Simulation summary

formula  space group  system  method  remark  result
CaTiF6  Fm-3m  -1% uniaxial strain along [110]  r²SCAN  -  ε(0) 6
Zr₂CrB₆  P6/mmm  -  r²SCAN  -  slope of ln(magnetic moment) vs. ln(volume) 1.40; K 229 GPa
Co3NiFe4  Im-3m  -  MACE-MPA-0 (machine-learned potential)  -  minimum optical phonon frequency ω_min at the Γ point (imaginary modes negative) 116.4 cm⁻¹
orthorhombic NiGe (001) contact on scheelite-type CaWO₄ (001)  -  -  r²SCAN+rVV10 with HSE06 band edges  this method failed a lab check: a barrier's change between two metals on one substrate  φBn 0.782 eV; φBp 4.80 eV
YCuAuGa₂  P4/nmm  -  r²SCAN  -  PDOS(EF) of yttrium 4d orbitals per eV per atom of Y 0.85; PDOS(EF) of copper 3d orbitals per eV per atom of Cu 0.11; PDOS(EF) of gold 5d orbitals per eV per atom of Au 0.13; PDOS(EF) of gallium 4s orbitals per eV per atom of Ga 0.044; PDOS(EF) of gallium 4p orbitals per eV per atom of Ga 0.39
Y₄SnTe₄  C2/m  -  r²SCAN with spin–orbit coupling  The undoped crystal's own electrons and holes change the coefficient by 10 μV/K or more up to 10²⁰ per cm³ at 300 K, up to 10²⁰ at 600 K and up to 10²⁰ at 900 K, and the second set's often at heavier doping and lower temperature too. Those values, of which some even have their sign reversed, hang on the overlap, and on giving electrons and holes the same relaxation time. r2SCAN can close a real gap. HSE06 gives these bands no gap  intrinsic Seebeck coefficient along the least conductive principal axis at room temperature -44 uV/K; intrinsic Seebeck coefficient along the least conductive principal axis at 600 K -61 uV/K; intrinsic Seebeck coefficient along the least conductive principal axis at 900 K -68 uV/K
Ag₂HgGeTeS₃  P1  -  r²SCAN+rVV10  -  E_f -0.2 eV atom⁻¹
TlPuS₂  P6₃/mmc  -  HSE06  -  computed bandgap 1.7 eV
ErAs(001)//GaAs(001) interface (As-terminated), Si_Ga substitutional  -  1.56×10¹⁴ cm⁻²  r²SCAN  a nearly equal site gives another shift; a lone dopant may differ; an idealized interface; this method failed its lab check on Si and Ge  ΔE (substituting for Ga in bulk GaAs, relative to the main interface site) 1.03 eV; ΔE (replacing Ga in GaAs atomic layer 6, with respect to the main interface site) 0.58 eV; relative energy for Ga-site substitution in the fourth GaAs atomic layer (main interface site = 0) 0.09 eV; energy at the Ga site in the second atomic layer of GaAs relative to the main interface site 0.00 eV
ZrO₂ (zirconia)  P4₂/nmc  point defect Mn_Zr  r²SCAN with HSE06 band edges  -  unpaired electron count at charge +3 0.00; unpaired electron count at charge +1 2; unpaired electron count at charge 0 3; unpaired electron count at charge -1 4; unpaired electron count at charge -2 5
La₃Zn₉Al₂  Immm  -  r²SCAN  -  imaginary part of the dielectric constant due to interband transitions at 3 eV 12; imaginary part of the dielectric constant due to interband transitions at 5 eV 7.1
CmPdCuSi2  I-4m2  -  r²SCAN  -  mean Bader volume per curium atom 19.2 Å^3; average Bader volume per Pd atom 18.7 Å^3; average Bader volume per Cu atom 13.5 Å^3; average Bader volume per Si atom 16.0 Å^3
Ca₈Ta₁₁SbO₃₈  P2  (110) face  r²SCAN  -  γ_surf 1.1 J/m2
PbHfS₃  Pnma  -  HSE06  -  hole Fermi surface complexity factor (HSE06) 1.8; smallest principal hole effective mass (HSE06) 0.66 m0; maximum effective mass of holes over all directions with the HSE06 hybrid functional 1.51 m0; HSE06 minimum direct VB1–VB2 splitting near the VBM 0.06 eV; assured hole complexity factor calculated with the HSE06 hybrid functional 1.8; assured hole DOS mass mdh calculated with the HSE06 hybrid functional 1.25 m0
ZnPd2PtO6  Cmmm  -  r²SCAN  -  rms displacement of Pt along the a axis at 298 K 0.051 Å; square root of the b-axis mean-square displacement of Pt at 298 K 0.050 Å; rms vibrational amplitude of platinum in the c direction at 298 K 0.062 Å; rms displacement of O along the a axis at 298 K 0.068 Å; square root of the b-axis mean-square displacement of O at 298 K 0.071 Å; rms vibrational amplitude of oxygen in the c direction at 298 K 0.074 Å
CrIrPt₂  P4/mmm  -  r²SCAN  -  volume magnetization μ0M 0.51 T; P(EF) 54 %